Calculated properties

Cs₄CrSiBr₁₂ in R3̄m | DFT-LDA (remark: another spin order may be lower) | magnetic moment per formula unit: 2.12 μB
CrCuSi₂Te₆ in R3 | DFT-LDA (remark: another spin order may be lower) | total spin moment: 2.49 μB/formula unit
B20 MnSi | GGA-PBEsol | magnetic moment per formula unit: 0.91 μB
Rb₄MgZnO₄ (rubidium magnesium zinc oxide) in I222 | r2SCAN meta-GGA | net magnetic moment: 0.00 μB/formula unit
BaSb₈ (barium antimonide) in P1̄ | r2SCAN meta-GGA | net magnetic moment: 0.00 μB per formula unit
CoUTe₂ (cobalt uranium telluride) in P4/nmm | r2SCAN meta-GGA | total magnetic moment per formula unit: 1.7 μB
C14 TaCr₂ | GGA-PBE | total magnetic moment: 0.00 μB/formula unit
Cs₂B₃C₁₃ in P6/mmm | r2SCAN meta-GGA | total magnetic moment per formula unit: 0.00 μB
Cd(OCN)₂ in P3̄m1 | r2SCAN+rVV10 | magnetic moment: 0.00 μB/formula unit
LiCdAl3As4 in P63mc | HSE06+D3 | magnetic moment: 0.00 μB per formula unit
KNaV2O6 in C2/c | r2SCAN meta-GGA | magnetic moment: 0.00 μB/formula unit
Ca(OH)₂ in C2/c | HSE06 hybrid DFT | total magnetic moment per formula unit: 0.00 μB
Ac₂ScGaO₆ (actinium scandium gallium oxide) in P2₁/c | r2SCAN meta-GGA | net magnetic moment: 0.00 μB/formula unit
intermetallic AgZnAl₄ in P6₃/mmc | r2SCAN meta-GGA | net magnetic moment: 0.00 μB/formula unit
B20 FeSi | GGA-PBEsol | total spin moment: 0.00 μB per formula unit
MnCoPtGa in F-43m | r2SCAN meta-GGA | total magnetic moment: 5.1 μB per formula unit
Cr₅S₃Cl₄ in Cm | r2SCAN+rVV10 | total spin moment: 0.00 μB per formula unit
Li6CoO4 in P42/nmc | r2SCAN meta-GGA (remark: the magnetic order is undecided) | net moment: 3.00 μB/formula unit
AuInSe₂ (gold indium selenide) in I4̄2m | r2SCAN+rVV10 | total magnetic moment per formula unit: 0.00 μB
ZrNTe in R3̄m | r2SCAN meta-GGA | total spin moment: 0.00 μB per formula unit
intermetallic TiCoAgAl in P4mm | GGA-PBE (remark: another spin order may be lower) | magnetic moment per formula unit: 0.72 μB
MgNb2O6 in P-31m | r2SCAN meta-GGA | magnetic moment: 0.00 μB per formula unit
CsBaCrF₅ (cesium barium chromium fluoride) in I4/mmm | r2SCAN+U+rVV10 | magnetic moment: 0.00 μB per formula unit
Sr2FeO3Br in P4/nmm | r2SCAN+U | magnetic moment: 0.00 μB per formula unit